- trinickel boride (No. 62): DFT-r2SCAN modulus of elasticity in shear 89.5 GPa, elastic modulus 240 GPa, Poisson's ratio 0.34, crystallographic density D_x 8.48 g/cm3, bulk modulus under hydrostatic loading 251 GPa, elastic anisotropy index Aᵁ 0.54; vs experimental value: density = 8.17 g/cm³ (298 K)
- MoCr4Ir (F-43m): DFT-r2SCAN modulus of elasticity in shear 102 GPa, elastic modulus 270 GPa, Poisson's ratio 0.32, crystallographic density D_x 11 g/cm3, bulk modulus under hydrostatic loading 256 GPa, elastic anisotropy index Aᵁ 0.82
- Ag2GeMgTe4 (No. 121): DFT-r2SCAN modulus of elasticity in shear 14 GPa, elastic modulus 37 GPa
- YNi2As2 (yttrium nickel arsenide) (No. 139): DFT-r2SCAN modulus of elasticity in shear 53.5 GPa, elastic modulus 141 GPa, Poisson's ratio 0.31, crystallographic density D_x 7.45 g/cm3, bulk modulus under hydrostatic loading 126 GPa, elastic anisotropy index Aᵁ 0.41
- LaP2S6Tl (No. 14): r2SCAN+rVV10 modulus of elasticity in shear 13.1 GPa, elastic modulus 34.3 GPa, Poisson's ratio 0.31, crystallographic density D_x 4.13 g/cm3, bulk modulus under hydrostatic loading 29.6 GPa, elastic anisotropy index Aᵁ 1.5
- Ra2Zr6N9 (P-1): DFT-r2SCAN modulus of elasticity in shear 64 GPa, elastic modulus 167 GPa
- ScHf3Pt4 (Pm): DFT-r2SCAN modulus of elasticity in shear 43.5 GPa, elastic modulus 120 GPa, Poisson's ratio 0.38, crystallographic density D_x 15.2 g/cm3, bulk modulus under hydrostatic loading 167 GPa, elastic anisotropy index Aᵁ 0.91
- AsIn4Sb3 (No. 121): r2SCAN+rVV10 modulus of elasticity in shear 24 GPa, elastic modulus 61 GPa